LiSr2PdH6 [P4/mmm] / r²SCAN with the coupling to phonons / Sommerfeld coefficient γ in r2SCAN: 6.73 mJ/(mol K²)
Na2YCo3O8 [R-3m] / r2SCAN (remark: the magnetic order is undecided) / magnetic moment: 0.14 μB/atom
U2NSe2 [Pmmn] / r2SCAN / computed band gap: 0.00 eV
KVWO6 [Cm] / HSE06 / computed least direct gap: 4.49 eV
hexagonal La2O2S [P-3m1], at 8 GPa / PBEsol / elastic constant C13: 103.5 GPa / elastic constant C33: 200.1 GPa / elastic constant C44: 79.38 GPa / Poisson's ratio (Hill average): 0.316 / longitudinal speed of sound in a polycrystal: 5.936 km/s / transverse speed of sound in a polycrystal: 3.077 km/s
In5As3Te3 [Pmm2] / HSE06 / magnetic moment: 0.00 μB/atom
BaCu2 [P6/mmm] / r2SCAN / width of the hyperbolic range of photon energy: 0.00 eV / chroma C*: 4 / lightness L*: 75 / redness a*: 4 / yellowness b*: -1 / least plasma energy over polarisations: 3.56 eV
Mn2Ge3O8 [P4332] / r²SCAN+U+rVV10 / magnetic moment: 0.00 μB/atom
Na2ZrBr6 [P-31m] / rev-vdW-DF2 / formation energy: -1.51 eV/atom
Na2MnF4 [Pbam] / r2SCAN (remark: the magnetic order is undecided) / magnetic moment: 0.00 μB/atom
perchlorate of potash (KClO4) [Cmcm] / r2SCAN / density: 2.22 g/cm³ / cohesive energy: 2.97 eV/atom [measured: KClO4 (orthorhombic, Pnma): density = 2.52 g/cm³]
In2Ga2AlAs5 [C2] / PBEsol (remark: doubtful: the gap is so narrow that the bands may be inverted) / electron effective mass: 0.02 m_e